First-principles data

PBE+U run on monoclinic Fe1 Ge2 O8 Sr3 (C2/c, monoclinic) finished: cell volume V = 797.4 Å³, number of atoms in the cell = 56, volume per atom = 14.24 Å³
DFT-r2SCAN run on monoclinic B1 Fe5 Pd3 (Pm, monoclinic) finished: cell volume (9 atoms) = 113.4 Å³
DFT-PBE run on cubic Au1 Pb2 Sc1 (Fm-3m, cubic) finished: volume of the conventional unit cell (16 atoms) = 395.0 Å³, volume per atom = 24.68 Å³
PET-OMAD-S (machine-learned potential) run on LaCuSb2 (P4/nmm) finished: volume of the conventional unit cell (Z = 2) = 192.3 Å³
PET-OMAD-S (machine-learned potential) run on Cu4IBr3 (P-43m) finished: unit-cell volume = 183.5 Å³, number of formula units Z = 1
DFT-r2SCAN run on BiHfIrO6 (P-31c) finished: unit cell volume (18 atoms) = 242.1 Å³
PBE+D3(BJ) run on rhombohedral Al1 Ga1 O3 (R-3, rhombohedral) finished: cell volume V (hexagonal axes, 30 atoms) = 278.5 Å³
OFR2 run on orthorhombic ordered In0.5Al1.5NAs (Cmm2, orthorhombic) (remark: doubtful: it relaxed to a cell whose proportions differ from the given one's by over 8%) finished: unit cell volume = 269.3 Å³, number of atoms in the cell = 16